When 1L-WTeS/1L-PdS2 is calculated with r²SCAN+rVV10 with HSE06 band edges (remark: this method failed a lab check: barrier for holes), the valence band offset E_v(PdS2) − E_v(WTeS) is -0.184 eV.
We ran r²SCAN+rVV10 with HSE06 band edges on HfNCl on TeO2 (remark: this method failed a lab check: barrier for holes) and found that its valence band offset E_v(TeO2) − E_v(HfNCl) is 0.865 eV.
We ran r²SCAN+rVV10 with HSE06 band edges on 1L-HfSSe/1L-WSTe (remark: unreliable, as it has next to no gap; this method failed a lab check: barrier for holes) and found that its valence band offset E_v(WSTe) − E_v(HfSSe) is 1.25 eV.
When 1L-WTeSe/1L-GeSe is calculated with r²SCAN+rVV10 with HSE06 band edges (remark: this method failed a lab check: barrier for holes), the valence band offset E_v(GeSe) − E_v(WTeSe) is 0.413 eV.